Computed values

r²SCAN predicts that HfPtGa (P-62c) has a cell volume V of 309.6 Å³, a number of formula units Z of 6 and a volume per atom of 17.20 Å³.
HSE gives V2Rh2Ge9 (Imm2) a cell volume V (Z = 4) of 1025 Å³.
GGA-PBE gives Co2SiO4 (Fd-3m) a cell volume V (Z = 8) of 544.2 Å³.
r²SCAN predicts that NaCuZrS3 (Pnma) has a cell volume V (Z = 4) of 480.5 Å³.
PET-OMAD-S (machine-learned potential) gives WVSiGe3 (Amm2) a cell volume V of 170.4 Å³ and a number of atoms in the cell of 12.
GGA-PBEsol gives VPt (P2_1/m) (remark: doubtful: it relaxed to a cell whose proportions differ from the given one's by over 8%) a cell volume V (4 atoms) of 55.14 Å³.
BLYP+D3 gives Al2Se2ClBr (Cm) a cell volume V (12 atoms) of 343.0 Å³ and a volume per atom of 28.58 Å³.
r²SCAN predicts that K2TiTeO6 (Fm-3m) has a cell volume V (Z = 4) of 476.8 Å³.
HISS predicts that NiCu6 (R-3) has a cell volume V (hexagonal axes, 21 atoms) of 244.6 Å³ and a volume per atom of 11.65 Å³.
GGA-PBE predicts that CeMg5As4 (C2/m) has a cell volume V of 462.0 Å³ and a number of formula units Z of 2.
r²SCAN predicts that LiTa3Os4 (R-3m) has a cell volume V (hexagonal axes) of 366.2 Å³ and a number of formula units Z of 3.
r2SCAN+U gives Ba3BiCr4(PO4)8 (P1) a cell volume V of 631.2 Å³, a number of atoms in the cell of 48 and a volume per atom of 13.15 Å³.
r2SCAN+rVV10 gives LiCuNb2Se4 (Pnnm) a cell volume V of 282.1 Å³ and a number of formula units Z of 2.
r²SCAN gives Li5S2Cl (P2_1/c) a cell volume V of 523.5 Å³ and a number of atoms in the cell of 32.
HSE gives Ta2Nb3 (I4/mmm) a cell volume V of 179.2 Å³ and a number of formula units Z of 2.
GGA-PBEsol gives In2BN3 (P6_3mc) a cell volume V of 146.9 Å³ and a number of formula units Z of 2.